Task: estimate the PBE result for NaMn6Ge6 (P6/mmm).
Answer: unit cell volume 188.8 Å³ and number of atoms in the cell 13

Task: estimate the PBEsol+D3(BJ) result for Cs5HBr3F (Cm).
Answer: unit cell volume 720.5 Å³ and number of formula units Z 2

Q: What does r2SCAN give for TlCo<sub>2</sub>O<sub>4</sub> (P2<sub>1</sub>/m)?
A: The unit cell volume (14 atoms) is 175.1 Å³.

Task: estimate the r2SCAN result for double perovskite BaYCo<sub>2</sub>O<sub>6</sub>.
Answer: unit cell volume 110.5 Å³, number of formula units Z 1 and volume per atom 11.05 Å³

Task: estimate the r2SCAN+U result for CaMn2GeN4 (P21/c).
Answer: unit cell volume 757.1 Å³ and number of formula units Z 8

Task: estimate the r2SCAN result for manganese pyrovanadate (C2/c).
Answer: unit cell volume (44 atoms) 597.0 Å³ and volume per atom 13.57 Å³

Q: What does PBEsol give for InGa3Al4P8 (R3m)?
A: The unit cell volume (hexagonal axes) is 1004 Å³ and the number of atoms in the cell is 48.

Q: What does r2SCAN give for ZnMn<sub>3</sub>Cr<sub>8</sub>S<sub>16</sub> (R3m)?
A: The unit cell volume (hexagonal axes, 84 atoms) is 1534 Å³.

Q: What does Tersoff (force field) give for ordered Ge<sub>0.2</sub>Si<sub>0.8</sub> (C2/m)?
A: The unit cell volume (20 atoms) is 410.3 Å³.

Task: estimate the PET-MAD-S 1.6 (machine-learned potential) result for NaCaLaBr<sub>6</sub> (P3).
Answer: unit cell volume 253.4 Å³ and number of formula units Z 1

Q: What does BEEF-vdW give for Rh<sub>3</sub>Pt<sub>5</sub> (I-4m2)?
A: The unit cell volume (16 atoms) is 244.8 Å³.

Task: estimate the PBEsol result for cobalt monosulfide (P6<sub>3</sub>/mmc).
Answer: unit cell volume (12 atoms) 171.1 Å³ and volume per atom 14.26 Å³

Task: estimate the SevenNet-l3i5 (machine-learned potential) result for delta-tungsten mononitride.
Answer: unit cell volume 20.79 Å³ and number of atoms in the cell 2

Task: estimate the r2SCAN0 result for RbYHf<sub>2</sub>O<sub>6</sub> (P2/m).
Answer: unit cell volume 1087 Å³ and number of formula units Z 6

Task: estimate the PBE+D3(BJ) result for Mo2SSe3 (P3m1).
Answer: unit cell volume 114.3 Å³ and number of formula units Z 1

Q: What does PBE give for RbLuBr<sub>4</sub> (I4<sub>1</sub>/a)?
A: The unit cell volume (24 atoms) is 998.6 Å³ and the volume per atom is 41.61 Å³.

Q: What does PBEsol give for Mn<sub>3</sub>CoO<sub>4</sub> (R-3m)?
A: The unit cell volume (hexagonal axes) is 236.1 Å³, the number of atoms in the cell is 24 and the volume per atom is 9.838 Å³.

Q: What does LDA give for ordered CsSnBrCl<sub>1.5</sub>I<sub>0.5</sub> (Amm2)?
A: The unit cell volume (20 atoms) is 699.2 Å³ and the volume per atom is 34.96 Å³.

Task: estimate the MACE-MPA-0+D3(BJ) (machine-learned potential) result for ScZnPO (R-3m).
Answer: unit cell volume (hexagonal axes) 346.1 Å³ and number of atoms in the cell 24

Task: estimate the PET-MAD-S 1.6 (machine-learned potential) result for Cd4STe3 (Pmm2).
Answer: unit cell volume 260.1 Å³ and number of formula units Z 1

Q: What does r2SCAN give for IrGa<sub>2</sub> (Fm-3m)?
A: The unit cell volume is 203.0 Å³ and the number of formula units Z is 4.

Q: What does PBE give for Fe<sub>2</sub>Pt<sub>8</sub>CoNi<sub>5</sub> (I-42m)?
A: The unit cell volume (Z = 2) is 434.1 Å³.

Q: What does r2SCAN+D3(BJ)-ATM give for TaW3Mo4 (Pmm2)?
A: The unit cell volume (Z = 1) is 129.2 Å³ and the volume per atom is 16.15 Å³.

Q: What does PET-OMat-S (machine-learned potential) give for WAlO<sub>4</sub> (C2/m) (remark: doubtful)?
A: The unit cell volume is 253.4 Å³ and the number of atoms in the cell is 24.

Task: estimate the r2SCAN result for BaAgCu<sub>3</sub>Se<sub>3</sub> (Cmcm).
Answer: unit cell volume (32 atoms) 691.2 Å³

Q: What does r2SCAN+U give for Li3Co2O6 (Fdd2)?
A: The unit cell volume (Z = 8) is 761.2 Å³ and the volume per atom is 8.650 Å³.

Task: estimate the PBE+SOC result for rock-salt TlBr (Fm-3m).
Answer: unit cell volume 307.8 Å³, number of atoms in the cell 8 and volume per atom 38.47 Å³

Task: estimate the PET-MAD-S 1.6+D3(BJ) (machine-learned potential) result for marcasite iron(II) disulfide.
Answer: unit cell volume (Z = 2) 79.59 Å³ and volume per atom 13.27 Å³

Task: estimate the r2SCAN result for YAlSi (I4<sub>1</sub>md).
Answer: unit cell volume (12 atoms) 243.5 Å³

Q: What does r2SCAN+U+rVV10 give for NiFe<sub>2</sub>Cl<sub>6</sub> (P-3m1)?
A: The unit cell volume (Z = 2) is 377.6 Å³ and the volume per atom is 20.98 Å³.

Task: estimate the PBE result for PdCo<sub>3</sub> (Cmmm).
Answer: unit cell volume (Z = 2) 97.38 Å³

Q: What does r2SCAN+U give for CaUF<sub>6</sub> (P31m)?
A: The unit cell volume (24 atoms) is 301.9 Å³.